## As12 Ba1 Ir4 (Im-3, #204)
DFT-r2SCAN results
formation energy from the elements: -0.54 eV per atom

## F7 Tb1 Zr1 (P2$_{1}$/m, #11)
DFT-PBE results
formation energy from the elements: -3.92 eV per atom

## N4 Nb1 V3 (Pm-3m, #221)
DFT-r2SCAN results
formation energy from the elements: -1.11 eV per atom

## rhombohedral CsGeCl$_{3}$ (R3m, #160)
DFT-r2SCAN results
formation energy from the elements: -1.54 eV per atom

## Cl4 Li2 V1 (Cmmm, #65)
DFT-PBE results
formation energy from the elements: -1.58 eV per atom

## B1 Gd1 Ru5 Si3 (P4/nmm, #129)
DFT-r2SCAN results
formation energy from the elements: -0.56 eV per atom

## Na2MgF4 (Cmmm)
DFT-r2SCAN results
formation energy from the elements: -3.31 eV per atom

## O4 Rb2 Ti1 Zn1 (C222$_{1}$, #20)
DFT-r2SCAN results
formation energy from the elements: -2.36 eV per atom